r2SCAN+rVV10 with HSE06 band edges predicts that the CuBr (100) [F4̄3m]/ZnSe (100) [F4̄3m] interface, fit 2 (remark: not checked against measurements) has a valence offset (film less substrate) of 0.74 eV and a conduction offset (film less substrate) of 0.58 eV.
HSE06 hybrid DFT gives Cu₂O₃SSc₂ (space group Cm, no. 8) a calculated band gap of 2.6 eV.
r2SCAN meta-GGA gives plutonium monoselenide (PuSe) (space group R3̄m, no. 166) a field gradient Vzz (Se) of 0.17 ×10²¹ V/m² and a field gradient's asymmetry (Se) of 0.00.
PET-OMat-S (machine-learned potential) gives AlNTi₂ (space group R3̄m, no. 166) a formation energy of -1.2 eV per atom.
r2SCAN meta-GGA predicts that a monoclinic zinc diarsenide(001) slab (11.7 Å thick film) has a surface energy of 0.7 J/m².
r2SCAN shifted to the HSE06 gap predicts that AlVO4-type AlPO4 (space group P-1) has a refractive index at 589 nm (at 33° from c) of 1.62, a refractive index at 589 nm (at 49° from b) of 1.64 and a refractive index at 589 nm (at 41° from b) of 1.65.
HSE06 hybrid DFT predicts that CaSnSr (space group Pnma, no. 62) has a calculated band gap of 0.6 eV.
r2SCAN meta-GGA gives B₄Ba₅F₂O₁₀ (space group C2/c, no. 15) a mean on site force constant (Ba) of 105 N/m, a mean on site force constant (B) of 615 N/m, a mean on site force constant (O) of 310 N/m and a mean on site force constant (F) of 58 N/m.
HSE06 hybrid DFT predicts that CdZr₃ (space group Pm3̄n, no. 223) (remark: doubtful: it includes the strain energy of another functional's geometry) has a formation energy of -0.1 eV per atom.
r2SCAN meta-GGA gives Gd3BiO3 (space group C2/m) a net magnetic moment of 0.0 μB per atom.
r2SCAN+rVV10 gives K2MgS2 (space group Ibam) an energy above hull of 0.0 meV/atom, a cohesive energy of 3.49 eV/atom and a density of 2.04 g/cm³.
HSE06 hybrid DFT predicts that K6IrF12 (space group R-3) has a calculated gap of one spin of 2.05 eV.
r2SCAN+U gives Ac₂MoO₆Sc (space group P2₁/c, no. 14) an electron mass (along b) of 0.75 m_e, an electron mass (at 2° from a) of 1.3 m_e and an electron mass (at 2° from the normal to the ab plane) of 11 m_e.
r2SCAN+rVV10 gives an AsGe₂S₂(401) slab (space group C2/m, no. 12) (top layer S, then Ge) a tensile surface stress averaged over directions of 0.3 N/m.
r2SCAN+rVV10 predicts that non-crystalline Se₀.₅₉Ge₀.₂₅Sb₀.₁₆ (remark: a learned potential made the glass) has a harmonic heat capacity (500 K) of 0.291 J/(g K) and a harmonic heat capacity (600 K) of 0.293 J/(g K).
r2SCAN+rVV10 with HSE06 band edges predicts that the BeTe (111)A [F4̄3m]/BaO₂H₂ (001) [P2₁/c] interface, fit 2 has a valence offset (film less substrate) of 3.74 eV and a conduction offset (film less substrate) of -0.354 eV.
r2SCAN meta-GGA predicts that GeMg₂Ni (space group P6₃/mmc, no. 194) has a volume of 16 Å³ per atom.
r2SCAN meta-GGA predicts that beta-silicon nitride has a net magnetic moment of 0.0 μB per atom.
HSE06 hybrid DFT predicts that the (010) surface of Ba5Nb2O10 (space group Cmc21) (ending in O over 2 Ba and O, from the bulk band edges) has a surface ionization energy of 4.4 eV.
r2SCAN meta-GGA predicts that EuNaO₄P (space group Cmcm, no. 63) has a nearest neighbours (P–O) of 1.53 Å, a nearest neighbours (Na–O) of 2.41 Å and a nearest neighbours (Eu–O) of 2.47 Å.
r2SCAN meta-GGA gives InLuO₈V₂ (space group I4̄, no. 82) (remark: doubtful) a mean electron effective mass of 1.52 electron masses.
Boltzmann equation in r2SCAN predicts that GaAl2P3 (space group Cc) has a ratio of the best direction's lattice thermal conductivity to the worst's at 300 K by the Boltzmann equation in r2SCAN of 1.13, a lattice thermal conductivity in its worst direction at 300 K by the Boltzmann equation in r2SCAN of 35.36 W/(m K), a mean width of the phonons, as a share of their frequency, at 300 K by the Boltzmann equation in r2SCAN of 0.40 %, a mean lattice thermal conductivity at 300 K by the Boltzmann equation in r2SCAN of 37.82 W/(m K) and a mean lattice thermal conductivity in r2SCAN at 300 K in grains of 20 nm of 5.39 W/(m K).
r2SCAN meta-GGA predicts that B₆Ta₅ (space group Cmmm, no. 65) (at T = 300 K) (remark: metallic, and in good metals electrons carry most of the heat; the lattice part leaves out scattering by electrons, so may be too high) has a lattice thermal conductivity of 70 W/(m K), an isotopically pure lattice thermal conductivity of 71 W/(m K), a lattice thermal conductivity in 100 nm grains of 27 W/(m K), a lattice thermal diffusivity of 25 mm²/s, an isochoric heat capacity of 2.80 MJ/(m³ K) and a heat capacity weighted anharmonic linewidth percent of frequency of 0.35.
r2SCAN meta-GGA gives the (0001) surface of HfTi3PtB7 (space group P-3m1) (slab: large) an adsorption energy of OH by r2SCAN of 0.83 eV.